Simulation summary

VW2 [I4/mmm] by HSE06 => unit cell volume (6 atoms) 88.86 Å³